First-principles data

ordered GaTe₀.₅S₀.₅ (P6̄m2, hexagonal), P3m1 atomic arrangement with 0% mixed pairs
functional: HSE06+D3
remark: doubtful: a label or description may not fit the structure that was computed
total-energy difference E − E(ordered P63mc): -0.739 meV atom⁻¹